First-principles data

formula; space group; case; method; remark; result; experiment
Hg2SnCl6; R-3, #148; -; r²SCAN+rVV10; -; net magnetic moment μ 0.0 Bohr magnetons per atom; -
antimony pentachloride (SbCl5); P63/mmc, #194; -; r²SCAN+rVV10; -; "principal EFG component Vzz at Cl 29.17 10²¹ V/m²; ηQ(Cl) 0.22; ν_NQR(³⁵Cl) 29.04 MHz; ³⁵Cl quadrupolar coupling constant CQ 57.62 MHz"; -
CaPd2Al2; I4/mmm; -; r²SCAN; -; "fraction of incident solar radiation absorbed by a flat surface 21 %; plasmonic quality factor −ε1/ε2 at 633 nm 2.34; 633 nm reflectivity 85 %; daylight transmittance at a film thickness of 10 nm 44 %; absolute reflectance anisotropy between polarizations at 633 nm 5 points; intermediate-to-maximum principal plasma frequency ratio 1"; -
KLaTe2; R-3m, #166; -; PBEsol; -; "wavenumber of the lowest-lying optical phonon at the Brillouin zone centre (negative if imaginary) 87.89 cm⁻¹; Tr(κL)/3 at room temperature 2.285 W/(m·K); κL perpendicular to c at room temperature 2.749 W/(m·K); κph ∥ c at room temperature 1.356 W/(m·K); average lattice thermal conductivity of the isotopically pure crystal at room temperature 2.319 W/(m·K)"; -
Ge2Si; I41/amd, #141; +1% biaxial strain in the (001) plane; LAK; -; V/N 23 Å3/atom; -
Na4HI3; Pm-3m, #221; -; HSE06@PBE; -; calculated bandgap 3.9 eV; -
Ge2C3; R3m; -; LDA; -; electronic density of states near the Fermi level (within about 0.2 eV) 0.130 states/eV per atom; -
ordered Hf0.25Ti0.75N(010) surface; C2/m, #12; 7.6 Å film; PBE; -; workfunction 3.1 eV; -
YAlN2; P3m1, #156; +2% biaxial strain in the (0001) plane; HSE06@PBE; -; calculated bandgap 2.9 eV; -
ScZrP; Pnma, #62; -; r²SCAN; the magnetic order is undecided; net magnetic moment μ 0.0 Bohr magnetons per atom; -
cubic mercuric fluoride; -; -0.8% uniaxial strain along [111]; PBEsol; -; wavenumber of the lowest-lying optical phonon at the Brillouin zone centre (negative if imaginary) 189.6 cm⁻¹; -
ScMgGa; P63/mmc; -; r²SCAN; -; V/N 20 Å3/atom; -
Ni3TlGeS2; R-3m, #166; -; r²SCAN+rVV10; the magnetic order is undecided; "largest local moment 0.12 Bohr magnetons; net magnetization 0.05 T; magnitude of the spin polarisation P at the Fermi energy 9 %; lowest energy among non-FM spin configurations, referenced to FM 0.0 meV per magnetic atom"; -
cubic sodium sulfide; -; -; PBEsol+SOC; -; electron effective mass m* 0.28 m_0; -
CsNaSn2Se5; Cc, #9; -; PBEsol; -; mass per unit volume 4.74 g/cm³; -
B11 ZrAg; P4/nmm; +3.6% uniaxial strain along [110]; PET-MAD-S 1.6 (machine-learned potential); -; "strain energy 10.29 meV per atom; uniaxial stress σ (positive in tension) 4.697 GPa"; -
Sb2PoO2; C2/m, #12; -; r²SCAN+rVV10; -; net magnetic moment μ 0.0 Bohr magnetons per atom; -
Ti3Ag3O; P4/mmm; -; PBEsol; -; "electrical resistivity due to phonon scattering at room temperature along the least resistive direction 11.98 μΩ-cm; maximum-to-minimum directional resistivity ratio 1.84"; -
AgBr5Cl4; I-4, #82; -; r²SCAN+rVV10; -; V/N 28 Å3/atom; -
GaCrWO6; Cmmm, #65; -; r²SCAN+U; -; "mass per unit volume 7.14 g/cm³; formation energy ΔEcp relative to the most competing phases 17 meV per atom"; -
TiAl; P-3m1; -; PET-OMAD-S (machine-learned potential); -; bulk modulus K 91 GPa; TiAl (γ, P4/mmm): bulk modulus 110 GPa (298 K)
inverse spinel magnesium indium sulfide; Imma, #74; -; r²SCAN+rVV10; -; net magnetic moment μ 0.0 Bohr magnetons per atom; -
NaSn2F5; I4/mmm, #139; -; r²SCAN+rVV10; -; ΔEf -2.6 eV atom⁻¹; -
ZrIrSi; Pnma, #62; -; PBE; -; bulk modulus K 203 GPa; -